{"compound": "Sr-Ir-Zn compound SrIr5Zn7", "space_group": "Imm2", "method": "DFT (r2SCAN)", "calculated energy band gap [eV]": 0.0}
{"compound": "La-Y-Cu compound La4YCu", "space_group": "Cmcm", "method": "DFT (r2SCAN)", "mass per unit volume [g/cc]": 5.98, "E_coh [eV/atom]": 4.01, "density of states at the Fermi level [per eV per atom]": 0.955}
{"compound": "strontium copper zirconium selenide Sr2CuZrSe5", "space_group": "Cmc21", "method": "r²SCAN+rVV10", "size of the Zr NMR quadrupolar coupling CQ [MHz]": 20.2, "position of the highest-frequency peak in the zirconium NQR spectrum [MHz]": 6.00}
{"compound": "scandium ruthenium germanide Sc3Ru2Ge", "space_group": "P4/mmm", "method": "DFT (r2SCAN)", "position of the reflectivity dip [nm]": 390, "R_min at the reflectivity dip [%]": 45}
{"compound": "CaNb2O4", "space_group": "Pbcm", "method": "r²SCANh", "heat of formation [eV/atom]": -2.9}
{"compound": "Ag2GeSiTe4", "space_group": "Fmm2", "system": "+2% uniaxial deformation along [001]", "method": "HSE12s", "calculated energy band gap [eV]": 0.6}
{"compound": "yttrium palladium germanide YPd4Ge2", "space_group": "P42/mnm", "method": "DFT (r2SCAN)", "bare intraband plasma frequency ħω_p [eV]": 3.92, "minimum unscreened ħω_p over polarizations [eV]": 3.57, "first (lowest) plasmon energy [eV]": 14.37, "−ε1/ε2 at 633 nm": 0.54, "solar absorptivity of the opaque material [%]": 37, "visible light transmission (VLT) through a 10 nm film [%]": 32}
{"compound": "Ba-Au-Zn-Al compound BaAuZn2Al", "space_group": "Imm2", "method": "DFT (r2SCAN)", "ρλ figure of merit along the worst transport axis [×10⁻¹⁶ Ω m²]": 21.9}
{"compound": "barium tin sulfide BaSnS3", "space_group": "C2/c", "method": "r²SCAN+rVV10", "electron effective mass mn* (density of states) [m_e]": 1.6, "effective DOS Nc (T = 300 K) [per cm³]": 5.1e+19, "spacing of the two lowest CBs [eV]": 1.61, "mh* [m_e]": 0.79, "density of states effective mass of holes [m_e]": 1.2, "NV (300 K) [per cm³]": 3.5e+19}
{"compound": "cesium lithium lanthanum sulfide CsLiLa2S4", "space_group": "Cmcm", "method": "r²SCAN+rVV10", "energy above the convex hull [meV/atom]": 0.0, "E_coh [eV/atom]": 5.08, "mass per unit volume [g/cc]": 4.07}
{"compound": "(111) BLi2NO surface", "space_group": "Pmmn", "method": "DFT (r2SCAN)", "surface energy γ [J m⁻²]": 0.4}
{"compound": "La-Mg-Ag compound La4MgAg3", "space_group": "Pmmm", "method": "DFT (r2SCAN)", "La 5d PDOS at EF (states/eV/La atom)": 1.23, "La 4f PDOS at EF (states/eV/La atom)": 0.11, "Ag 4d PDOS at EF (states/eV/Ag atom)": 0.078}
{"compound": "monolayer PtSeS stacked on monolayer MoTe2", "method": "HSE06 with r²SCAN's spin-orbit shift", "calculated energy gap of MoTe2 [eV]": 1.37, "calculated energy gap of PtSeS [eV]": 2.11}
{"compound": "amorphous ZnO–SnO2–Ga2O3–In2O3 (36.1 mol% ZnO, 34.8 mol% SnO2, 15.5 mol% Ga2O3, 13.5 mol% In2O3)", "method": "DFT (r2SCAN)", "remark": "a learned potential made the glass", "static dielectric constant ε0": 13.682}
{"compound": "Hf-Ru-Al compound Hf5Ru4Al", "space_group": "P4/mmm", "method": "DFT (r2SCAN)", "abs. cross section per particle volume (small sphere in water, 400–700 nm) [μm²/μm³]": 11, "abs. cross section per particle volume (small sphere in water, 700–1350 nm) [μm²/μm³]": 4.5}
{"compound": "bismuth scandium nitride BiSc4N3", "space_group": "P63/mmc", "method": "DFT (r2SCAN)", "imaginary dielectric function ε2 (interband only) at 0.5 eV": 42, "imaginary dielectric function ε2 (interband only) at 0.75 eV": 43, "imaginary dielectric function ε2 (interband only) at 1 eV": 34, "imaginary dielectric function ε2 (interband only) at 1.25 eV": 21, "imaginary dielectric function ε2 (interband only) at 1.5 eV": 14, "imaginary dielectric function ε2 (interband only) at 2 eV": 5.5}
{"compound": "CaFeSn(PO4)3", "space_group": "R3c", "method": "r²SCAN+U", "3d orbital population per Fe atom (occupied states)": 5.6, "occupied Fe 3d band center relative to the valence band maximum [eV]": -5.73, "5s orbital population per Sn atom (occupied states)": 0.6, "occupied Sn 5s band center relative to the valence band maximum [eV]": -8.61, "5p orbital population per Sn atom (occupied states)": 0.9, "occupied Sn 5p band center relative to the valence band maximum [eV]": -6.01}
{"compound": "uranium vanadium oxide UVO5", "space_group": "Pbcm", "system": "calculated at 600 K", "method": "r²SCAN+U", "κ_lat [W/mK]": 3.4, "monoisotopic lattice thermal conductivity [W/mK]": 3.4, "lattice thermal conductivity κL for 100 nm grains [W/mK]": 3.0, "lattice component of thermal diffusivity [mm²/s]": 1.2, "volumetric specific heat at constant volume [MJ/(m³ K)]": 2.90, "specific-heat-weighted anharmonic phonon linewidth in percent of frequency": 5.9}
{"compound": "rhombohedral LaAlO3(10-14)/AgCl(110) heterojunction, lattice match 2", "method": "r²SCAN+rVV10 with HSE06 band edges", "VBM of LaAlO3 relative to AgCl [eV]": -0.241, "CBM of LaAlO3 relative to AgCl [eV]": 2.64}
{"compound": "CuGe4Ho2O12", "space_group": "P-1", "method": "r²SCAN+U", "average Ho Bader charge [e]": 2.27, "average Cu Bader charge [e]": 1.29, "average Ge Bader charge [e]": 2.49, "average O Bader charge [e]": -1.32}
{"compound": "C3Cr4Ge3Y2", "space_group": "C2/c", "method": "DFT (r2SCAN)", "plasma frequency ωp [eV]": 1.71, "rms band velocity at the Fermi level [×10⁵ m/s]": 3.19, "electrical resistivity times electron MFP [×10⁻¹⁶ Ω m²]": 60.3, "smallest principal plasma frequency [eV]": 0.89, "maximum Drude plasma frequency [eV]": 2.12, "product of resistivity and electron mean free path along the most favourable axis [×10⁻¹⁶ Ω m²]": 42.6}
{"compound": "iron selenide Fe5Se4", "space_group": "I4/m", "method": "DFT (r2SCAN)", "3d orbital population per Fe atom (occupied states)": 6.6, "occupied Fe 3d band center relative to the Fermi level [eV]": -2.76, "4p orbital population per Se atom (occupied states)": 4.7, "occupied Se 4p band center relative to the Fermi level [eV]": -3.78}
{"compound": "barium titanium tin oxide Ba3TiSn2O9", "space_group": "P-3m1", "method": "DFT (r2SCAN)", "elastic stiffness constant C11 [GPa]": 310, "elastic stiffness constant C12 [GPa]": 95.9, "elastic stiffness constant C13 [GPa]": 91.0, "elastic stiffness constant C33 [GPa]": 315, "elastic stiffness constant C44 [GPa]": 103, "elastic stiffness constant C14 [GPa]": 6.5}
{"compound": "HfP2S8", "space_group": "P-4n2", "method": "r²SCAN+rVV10", "E_coh with spin-orbit coupling [eV/atom]": 4.09}
{"compound": "calcium indium chloride CaInCl3", "space_group": "Cmcm", "system": "H_i (q = 0) center, simulation box of 30 atoms", "method": "DFT (LDA)", "calculated largest spacing between adjacent energy levels near the Fermi level [eV]": 1.609, "calculated HOMO-LUMO gap [eV]": 0.192}
{"compound": "vanadium rhenium silicide V5ReSi2", "space_group": "P42/nnm", "method": "DFT (r2SCAN)", "shear modulus G [GPa]": 139, "elastic modulus [GPa]": 350}
{"compound": "Mg-Y-Zn-Ga compound MgYZnGa", "space_group": "F-43m", "method": "hybrid DFT (HSE06)", "lowest zone-centre optic mode frequency (negative when imaginary) [cm^-1]": 124.6}
{"compound": "As2O6Sr", "space_group": "P-31m", "system": "conduction-band electrons", "method": "HSE06 + spin-orbit coupling", "Seebeck coefficient at 900 K and a carrier concentration of 1e+18 cm⁻³ [uV/K]": -538, "Seebeck coefficient at 900 K and a carrier concentration of 1e+19 cm⁻³ [uV/K]": -342, "Seebeck coefficient at 900 K and a carrier concentration of 1e+20 cm⁻³ [uV/K]": -160}
{"compound": "potassium bismuth tin iodide KBiSnI6", "space_group": "P312", "method": "r²SCAN+rVV10", "average K Bader charge [e]": 0.83, "average Bi Bader charge [e]": 1.23, "average Sn Bader charge [e]": 1.00, "average I Bader charge [e]": -0.51}
{"compound": "Fe-Ir compound FeIr3", "space_group": "P63/mmc", "method": "DFT (r2SCAN)", "shear modulus G [GPa]": 137, "elastic modulus [GPa]": 358, "Poisson's ratio (μ)": 0.30, "mass per unit volume [g/cc]": 19.1, "bulk modulus −V(∂P/∂V) [GPa]": 306, "universal anisotropy": 0.26, "measured": "FeIr3 (chengdeite, Pm-3m): density 19.3 g/cm³ (X-ray density)"}
{"compound": "barium digermanide", "space_group": "Pnma", "method": "DFT (r2SCAN)", "highest LO frequency of the IR-active modes [cm^-1]": 288}
{"compound": "B2BeN4Si", "space_group": "Pc", "method": "DFT (r2SCAN)", "net magnetization [Bohr magnetons per atom]": 0.0}